formula  space group  functional  result
CdHg3S2Te2  Cmm2  GGA-PBEsol  unit cell volume (16 atoms) 476.0 Å³
FeAl2O4F  P1  PBE+U  unit cell volume 287.0 Å³; number of formula units Z 3